DFT results

Within rev-vdW-DF2, cotunnite-type lead dibromide [Pnma, #62] is found to have a calculated smallest direct band-gap energy Eg,dir of 3.12 eV. As measured, it has a band gap of 4.23 eV (from exciton spectrum).
Within QSGW, MgAs2O6 [P-31m, #162] is found to have a QSGW direct band gap of 7.71 eV.
Within Eliashberg theory (on r2SCAN's linear response, with PBEsol's spin-orbit correction), Ti7TaC8 (titanium tantalum carbide) [Fm-3m, #225] is found to have an electronic heat capacity coefficient calculated with r2SCAN, after any correction for spin-orbit interaction of 8.15 mJ/(mol K²), an anisotropic Migdal–Eliashberg critical temperature Tc (r²SCAN, SOC-corrected where applicable) of 0.0 K, an electron-phonon coupling strength of 0.30, an isotropic Eliashberg Tc of 0.0 K, a r2SCAN λ⟨ω²⟩ with spin-orbit correction where applied of 972 meV² and a r2SCAN logarithmically averaged phonon energy ħω_log, with the spin-orbit coupling correction if any of 46.5 meV.
Within PBEsol+U, 3R-ScCuO2 (+3% isotropic strain within the (0001) plane) (remark: doubtful) is found to have a harmonic average of the effective mass of holes over crystal directions of 1.936 m0.
Sb on Si's site next to Sn on Si's site in diamond cubic Si [Fd-3m] was studied in HSE06 hybrid DFT, where its binding energy for Fermi energy at the valence band edge (> 0 is attractive) equals 0.01 eV, its binding energy for Fermi energy at mid-gap (> 0 is attractive) equals 0.01 eV, its binding energy for Fermi energy at the conduction band edge (> 0 is attractive) equals 0.01 eV and its binding energy for neutral defects (> 0 is attractive) equals 0.01 eV.
RbBa2Mn2F11 (rubidium barium manganese fluoride) [I4/mmm, #139] was studied in HSE06 hybrid DFT, where its calculated band gap Eg equals 3.66 eV.
CuInZrS3 [P21/m] was studied in r2SCAN meta-GGA, where its rate of change of the band gap with pressure equals -23.2 meV/GPa, its calculated bandgap volume deformation potential αV equals 0.85 eV, its calculated slope of the minimum direct gap vs. ln(V/V0) equals 0.56 eV and its K equals 36.7 GPa.
A Te vacancy defect (v_Te) in IrPTe [Pbca, #61] was studied in DD-RSH-CAM, where its double donor level (+2/+1) above Ev equals 0.42 eV, its double donor level (+2/+1) below Ec equals 0.91 eV, its donor level (+1/0) above Ev equals 0.68 eV, its donor level (+1/0) below Ec equals 0.66 eV, its acceptor level (0/-1) above Ev equals 0.79 eV and its acceptor level (0/-1) below Ec equals 0.55 eV.